cubic TiC: calculated and measured properties

Shear modulus. Calculations give 189 GPa with vdW-DF-cx, 211 GPa with PBE0, 181.4 GPa with optB88-vdW, 157.2 GPa with PET-OMAD-S (machine-learned potential), 190 GPa with PBEsol, 193 GPa with B3LYP, 177.7 GPa with PET-MAD-S 1.6 (machine-learned potential), 214 GPa with HSEsol, 225 GPa with HSE06+D3, 207 GPa with HSE06, 180 GPa with PBE, 198.2 GPa with LDA, 167.3 GPa with SevenNet-l3i5 (machine-learned potential) and 186 GPa with optB86b-vdW. In the lab it is 186 GPa (single crystal, 298 K, carbon-deficient, C/Ti 0.91), 193.1 GPa and 184 GPa.

Entropy at 300 K. Calculations give 24.34 J/(K mol TiC) with r²SCAN, 25.36 J/(K mol TiC) with PBE, 23.82 J/(K mol TiC) with PBEsol and 25.94 J/(K mol TiC) with PET-OMAD-S (machine-learned potential). Measurements give 24.3 J/(mol K) (standard entropy, B1, 298 K), 5.79 cal/(mol K) (standard entropy, S(298.15 K) - S(0 K)) and 24.23 J/(mol K) (standard entropy, 298 K).

Thermal expansion at 300 K. Calculations give 5.9 10⁻⁶/K with r²SCAN, quasi-harmonic to first order, 5.9 10⁻⁶/K with r²SCAN, 6.008 10⁻⁶/K with PBE, 5.7 10⁻⁶/K with PBEsol, quasi-harmonic to first order, 4.189 10⁻⁶/K with PET-OMAD-S (machine-learned potential), 5.4 10⁻⁶/K with a learned potential, quasi-harmonic to first order, on a structure that the potential relaxed and DFT didn't and 5.527 10⁻⁶/K with PBEsol. In the lab it is 7.2 10⁻⁶/K (nominal average value).